Simulation summary

Task: estimate the DFT-r2SCAN result for Sr5ZrTi4O15 (space group R-3m, No. 166).
Answer: band gap pressure coefficient 13.1 meV/GPa, computed band gap volume deformation potential -2.40 eV and bulk modulus B 182 GPa

Task: estimate the r2SCAN+rVV10 result for C29H33BNO2P (space group P1).
Answer: band gap pressure coefficient -112 meV/GPa, computed band gap volume deformation potential 1.21 eV, computed aV (lowest direct gap) 0.87 eV and bulk modulus B 10.8 GPa

Q: What does DFT-r2SCAN give for YCuMo2O8 (space group P1, No. 1)?
A: The band gap pressure coefficient is -45.6 meV/GPa, the computed band gap volume deformation potential is 3.70 eV, the computed aV (lowest direct gap) is 3.30 eV and the bulk modulus B is 81.2 GPa.

Q: What does r2SCAN+rVV10 give for Ag(C4H4N2)(NO2) (space group C2/c)?
A: The band gap pressure coefficient is 42.6 meV/GPa, the computed band gap volume deformation potential is -0.88 eV, the computed aV (lowest direct gap) is -0.88 eV and the bulk modulus B is 20.8 GPa.

Task: estimate the DFT-r2SCAN result for double perovskite Sr2HoNbO6 (remark: 4f levels left out).
Answer: band gap pressure coefficient 15.2 meV/GPa, computed band gap volume deformation potential -2.29 eV, computed aV (lowest direct gap) -2.85 eV and bulk modulus B 151 GPa

Q: What does r2SCAN+rVV10 give for C18H20N4O4 (space group P1, No. 1)?
A: The band gap pressure coefficient is -59.3 meV/GPa, the computed band gap volume deformation potential is 0.91 eV, the computed aV (lowest direct gap) is 0.71 eV and the bulk modulus B is 15.4 GPa.

Q: What does r2SCAN+U give for Cs2TlFeF6 (space group Fm-3m, No. 225)?
A: The band gap pressure coefficient is -120 meV/GPa, the computed band gap volume deformation potential is 4.88 eV, the computed aV (lowest direct gap) is 4.88 eV, the d ln M/d ln V is 0.02 and the bulk modulus B is 40.6 GPa.

Task: estimate the r2SCAN+U result for Sr2ScWO6 (space group P-1).
Answer: band gap pressure coefficient -7.6 meV/GPa, computed band gap volume deformation potential 1.23 eV, d ln M/d ln V 0.29 and bulk modulus B 163 GPa